DFT results

* tetragonal Ti4MoPd3 (P4/mmm): r²SCAN C11 202 GPa, C12 150 GPa, C13 145 GPa, C33 178 GPa, C44 42.7 GPa, C66 44.0 GPa
* HfZr2PtAu2Al3 (Amm2): r²SCAN C11 239 GPa, C12 121 GPa, C13 121 GPa, C22 238 GPa, C23 102 GPa, C33 235 GPa
* triclinic C10H20MnO12 (P-1): r2SCAN+U+rVV10 C45 -10.1 GPa, C46 5.0 GPa, C56 -12.9 GPa
* skutterudite CeFe4P12: r²SCAN C11 375 GPa, C12 65.6 GPa, C44 140 GPa